With DFT (LDA), we obtain for intermetallic Hf3VCo4 (space group P4/mmm) (remark: doubtful) a volume of the conventional unit cell (8 atoms) of 109.5 Å³.
With r2SCAN+U+rVV10, we obtain for Ni6NbMo2SbO17 (space group R3) a volume of the conventional unit cell (hexagonal axes, 81 atoms) of 946.9 Å³.